DFT results

[a learned potential, quasi-harmonic to first order, on a structure that the potential relaxed and DFT didn't] Pm3Pd20As6 [Fm-3m, No. 225]: mean linear thermal expansion at 300 K by a learned potential = 12.9 10⁻⁶/K, mean linear thermal expansion from 300 to 1000 K by a learned potential = 13.2 10⁻⁶/K, mean Grüneisen parameter at 300 K by a learned potential = 2.49, thermal pressure coefficient at 300 K by a learned potential = 5.99 MPa/K, thermal expansion along a at 300 K by a learned potential = 12.9 10⁻⁶/K, thermal expansion along b at 300 K by a learned potential = 12.9 10⁻⁶/K
[DD-RSH-CAM] SrTiN2 [P4/nmm], Li on Sr's site: transition level above valence band (0/-1) = 0.01 eV, transition level below conduction band (0/-1) = 2.32 eV